{"compound": "LiCo(SO4)F", "space_group": "P-1", "method": "r2SCAN+U", "TN [K]": 11, "mean-field ordering temperature [K]": 23, "Weiss constant θ [K]": -21, "width of the magnon spectrum [meV]": 4.6, "maximum spin-wave velocity [km/s]": 1.7, "min. magnon speed [km/s]": 0.33}
{"compound": "BaSrCrO4", "space_group": "P21/m", "method": "r2SCAN+U", "TN [K]": 2.0, "mean-field ordering temperature [K]": 3.2, "Weiss constant θ [K]": -0.38}
{"compound": "SrCuTeO5", "space_group": "C2/c", "method": "r2SCAN+U", "TN [K]": 9.6, "mean-field ordering temperature [K]": 14, "Weiss constant θ [K]": -15, "width of the magnon spectrum [meV]": 9.4, "maximum spin-wave velocity [km/s]": 5.4, "min. magnon speed [km/s]": 1.5}
{"compound": "orthorhombic FrMgCoF6", "space_group": "Imma", "method": "r2SCAN+U", "TN [K]": 30, "mean-field ordering temperature [K]": 101, "Weiss constant θ [K]": -100, "width of the magnon spectrum [meV]": 13, "maximum spin-wave velocity [km/s]": 7.1, "min. magnon speed [km/s]": 1.6}
{"compound": "monoclinic Sr2SnIrO6", "space_group": "P2_1/c", "method": "r2SCAN", "TN [K]": 28, "mean-field ordering temperature [K]": 37, "Weiss constant θ [K]": 6.8, "width of the magnon spectrum [meV]": 30, "maximum spin-wave velocity [km/s]": 9.0, "min. magnon speed [km/s]": 5.2}
{"compound": "orthorhombic Ag2CoGaF7", "space_group": "Imma", "method": "r2SCAN+U", "TN [K]": 14, "mean-field ordering temperature [K]": 42, "Weiss constant θ [K]": -43, "width of the magnon spectrum [meV]": 7.3, "maximum spin-wave velocity [km/s]": 3.9, "min. magnon speed [km/s]": 1.1}
{"compound": "triclinic Li8TaO6", "space_group": "P-1", "method": "r2SCAN", "TN [K]": 24, "mean-field ordering temperature [K]": 36, "Weiss constant θ [K]": -26, "width of the magnon spectrum [meV]": 21, "maximum spin-wave velocity [km/s]": 12, "min. magnon speed [km/s]": 3.9}
{"compound": "monoclinic BaCoTeO6", "space_group": "C2", "method": "r2SCAN+U", "TN [K]": 3.5, "mean-field ordering temperature [K]": 5.0, "Weiss constant θ [K]": -2.5, "width of the magnon spectrum [meV]": 3.2, "maximum spin-wave velocity [km/s]": 1.2, "min. magnon speed [km/s]": 0.63}
{"compound": "triclinic ZnFeP2O7", "space_group": "P-1", "method": "r2SCAN+U", "TN [K]": 2.5, "mean-field ordering temperature [K]": 9.6, "Weiss constant θ [K]": -13}
{"compound": "tetragonal Li2SrRu2O7", "space_group": "I4/mmm", "method": "r2SCAN", "TN [K]": 298, "mean-field ordering temperature [K]": 539, "Weiss constant θ [K]": -585, "width of the magnon spectrum [meV]": 124, "maximum spin-wave velocity [km/s]": 46, "min. magnon speed [km/s]": 0.25}
{"compound": "tetragonal Rb2OsCl6", "space_group": "I4/mmm", "method": "r2SCAN+rVV10", "TN [K]": 63, "mean-field ordering temperature [K]": 82, "Weiss constant θ [K]": -82, "width of the magnon spectrum [meV]": 21, "maximum spin-wave velocity [km/s]": 15, "min. magnon speed [km/s]": 11}
{"compound": "tetragonal Sr2CaCu2O4Cl2", "space_group": "I4/mmm", "method": "r2SCAN", "TN [K]": 229, "mean-field ordering temperature [K]": 398, "Weiss constant θ [K]": -314, "width of the magnon spectrum [meV]": 519, "maximum spin-wave velocity [km/s]": 150}
{"compound": "RaGdCuS3", "space_group": "Cmcm", "method": "r2SCAN", "TN [K]": 1.9, "mean-field ordering temperature [K]": 4.9, "Weiss constant θ [K]": -6.0, "width of the magnon spectrum [meV]": 0.36, "maximum spin-wave velocity [km/s]": 0.20}
{"compound": "monoclinic MnSn2(BO3)2", "space_group": "C2/m", "method": "r2SCAN+U+rVV10", "TN [K]": 3.1, "mean-field ordering temperature [K]": 17, "Weiss constant θ [K]": -19}
{"compound": "monoclinic Sr2CeTcO6", "space_group": "P2_1/c", "method": "r2SCAN", "TN [K]": 29, "mean-field ordering temperature [K]": 53, "Weiss constant θ [K]": -116, "width of the magnon spectrum [meV]": 16, "maximum spin-wave velocity [km/s]": 9.7, "min. magnon speed [km/s]": 1.9}
{"compound": "Sr3MgOs2O9", "space_group": "P-3m1", "method": "r2SCAN", "TN [K]": 489, "mean-field ordering temperature [K]": 861, "Weiss constant θ [K]": -1120, "width of the magnon spectrum [meV]": 175, "maximum spin-wave velocity [km/s]": 70}
{"compound": "monoclinic BaMo3(BO3)4", "space_group": "C2", "method": "r2SCAN+U", "TN [K]": 39, "mean-field ordering temperature [K]": 81, "Weiss constant θ [K]": -46, "width of the magnon spectrum [meV]": 19, "maximum spin-wave velocity [km/s]": 5.8, "min. magnon speed [km/s]": 2.5}
{"compound": "orthorhombic RbGdHgSe3", "space_group": "Cmcm", "method": "r2SCAN+rVV10", "TN [K]": 2.6, "mean-field ordering temperature [K]": 6.6, "Weiss constant θ [K]": -7.4, "width of the magnon spectrum [meV]": 0.48, "maximum spin-wave velocity [km/s]": 0.25}